Computed values

CrB-type manganese monoboride (MnB) by PBEsol+DMFT → electronic heat capacity coefficient γ 24.10 mJ/(mol K²); vs lab value: MnB (Pnma): Sommerfeld coefficient 5.48 mJ/(mol K²)
YRh₂Al₂ [I4/mmm] by PBEsol+DMFT → electronic heat capacity coefficient γ 5.895 mJ/(mol K²)
FeMn₂Pt [P4/mmm] by PBEsol+DMFT → electronic heat capacity coefficient γ 74.60 mJ/(mol K²)
TiNbV₂N₄ [P3m1] by PBEsol+DMFT → electronic heat capacity coefficient γ 11.968 mJ/(mol K²)
(001) Hf₂CoNi₆ surface [C2/m], 5.9 Å thick by PBEsol+DMFT → electronic heat capacity coefficient γ 52.092 mJ/(mol K²)
Ru₂CoSn [F4̄3m], same cell size and shape as Fe₂CoSn by PBEsol+DMFT → electronic heat capacity coefficient γ 61.68 mJ/(mol K²)
Mn₂Al₄GaGe [P3̄m1], 2/2 SL by PBEsol+DMFT → electronic heat capacity coefficient γ 24.096 mJ/(mol K²)
Mg₄RhNi [I422] by PBEsol+DMFT → electronic heat capacity coefficient γ 6.720 mJ/(mol K²)